First-principles data

Task: estimate the r2SCAN result for Ca2Pd3Au3 in Pmmm.
Answer: volume-normalised absorption cross-section of a small spherical particle in water over 400–700 nm 19 μm²/μm³ and volume-normalised absorption cross-section of a small spherical particle in water over 700–1350 nm 4.7 μm²/μm³

Task: estimate the r2SCAN+rVV10 with HSE06 band edges result for a film of cubic GaAs(110) on orthorhombic NiFe2O4(100) [spinel (110)].
Answer: VBO (GaAs − NiFe2O4) 1.36 eV and CBO (GaAs − NiFe2O4) 0.157 eV

Task: estimate the r2SCAN+rVV10 and r2SCAN result for SrP in P-62m.
Answer: wavenumber ν̃ of the most intense IR line 215 cm⁻¹, intensity of the strongest IR band 203 km/mol, total integrated IR intensity 569 km/mol and ωLO,max 276 cm⁻¹

Task: estimate the r2SCAN+rVV10 shifted to the HSE06 gap result for GaSnI2Cl in Cmcm.
Answer: n(0) 2.61, electronic dielectric constant 6.80, refractive index at a wavelength of 589 nm 2.91, double refraction at long wavelengths 0.273, optical anisotropy Δn (589 nm) 0.423 and direct absorption onset at α = 1 μm⁻¹ 2.60 eV

Q: What does r2SCAN give for a neutral Sr vacancy in Sr2MgS3 in P-3m1 (24-atom cell) (remark: doubtful: the moment doesn't fit the electron count, so bands are partly filled on this k-mesh)?
A: The net magnetic moment of the simulation cell (spin only) is 1.889 μB and the maximum spin magnetic moment on a single atom is 0.236 μB.

Task: estimate the r2SCAN result for Y4AlSbS9 in Aea2.
Answer: theoretical band gap Eg 2.65 eV

Task: estimate the r2SCAN+SOC result for MnPt6In in P4/mmm.
Answer: MAE/V 0.44 MJ/m³, magnetocrystalline anisotropy energy 0.34 meV per magnetic atom, magnetocrystalline anisotropy field μ₀H_A 2.5 T, magnetic hardness parameter κ 1.68, BH_max limit 39 kJ/m³ and spin-only magnetisation 0.44 T

Q: What does PBEsol give for Cu2SiO4 in I-42d (ε_biax = -0.8% in the (001) plane) (remark: without LO-TO splitting)?
A: The highest optical phonon frequency at Γ is 852 cm⁻¹.